First-principles data

With r2SCAN, we obtain for Sb-121 Mossbauer data on tetragonal Bi1 Cr1 O6 Sb1 (P4₂nm) a Sb Mössbauer isomer shift with respect to InSb of 7.67 mm/s, a Mössbauer quadrupole coupling of antimony of 2.67 mm/s, an electric field gradient (EFG) Vzz at antimony nuclei of -6.10 ×10²¹ V/m² and an EFG asymmetry (Sb) of 0.02.

Calculations on NbMn4Rh3 (P-6m2) with r2SCAN yield a bulk modulus of 158 GPa.

With r2SCAN+rVV10, we obtain for rhombohedral ordered Mg₀.₅Hg₀.₅Se₀.₅S₀.₅ (R3m) a net spin moment of 0.0 Bohr magnetons per atom.

Calculations on cubic dicalcium stannide (Fm3̄m) (ε_[001] = +1%, uniaxial) with PBEsol yield a mean atomic volume of 35 Å³ per atom.